DFT results

Task: estimate the optB86b-vdW result for K3Cu5Te4 (P-3m1).
Answer: unit cell volume 682.3 Å³ and number of formula units Z 2

Q: What does DFT-LDA give for tetragonal Nb$_{3}$ZnIn$_{2}$ (P4/mmm, No. 123)?
A: The unit cell volume (Z = 1) is 103.2 Å³.